Computed values

- Rb2SbSeCl5 (I4mm): PET-OMAD-S+D3(BJ) (machine-learned potential) volume of the unit cell (Z = 2) 486.2 Å³
- Al3 B5 N8 (#44): rev-vdW-DF2 volume of the unit cell 325.1 Å³, number of formula units Z 2, volume per atom 10.16 Å³
- Cu1 Sn2 (#12): DFT-LDA volume of the unit cell 239.9 Å³, number of atoms in the cell 12, volume per atom 19.99 Å³
- Cu1 Hf2 Ru1 (#225): DFT (PBEsol) volume of the unit cell (Z = 4) 264.8 Å³
- Hf2CO (R-3m): DFT (r2SCAN) volume of the unit cell (hexagonal axes, Z = 3) 146.5 Å³
- Br1 Cl4 I1 K2 S1 (#79): PBEsol+D3 (remark: doubtful) volume of the unit cell (Z = 2) 488.4 Å³
- Y6Co2Sn (Immm): DFT (r2SCAN) volume of the unit cell 927.4 Å³, number of atoms in the cell 36, volume per atom 25.76 Å³
- Ge2Sn (I-4m2): DFT (PBEsol) volume of the unit cell 319.1 Å³, number of atoms in the cell 12
- RhNiAl2 (Fm-3m): hybrid DFT (HSE06) volume of the unit cell (16 atoms) 200.9 Å³
- Cl2 Cr1 I1 (#63): optPBE-vdW (remark: not the ground state) volume of the unit cell 467.9 Å³, number of atoms in the cell 16
- K4 Mo1 O12 U3 (#139): r2SCAN+U volume of the unit cell (Z = 2) 607.2 Å³
- Mo1 Sb1 Ta1 (#129): r2SCAN+rVV10 volume of the unit cell (Z = 2) 118.5 Å³, volume per atom 19.75 Å³
- I6 Pb1 Pt1 (#15): r2SCAN+rVV10 volume of the unit cell (Z = 4) 1203 Å³
- In1 N3 Sc1 Y1 (#44): DFT (r2SCAN) volume of the unit cell (Z = 2) 155.6 Å³
- Cu5 Ni1 Ru2 (#47): DFT (r2SCAN) volume of the unit cell 96.56 Å³, number of formula units Z 1
- In2SeCl4 (I4/mmm): rev-vdW-DF2 volume of the unit cell (Z = 2) 431.1 Å³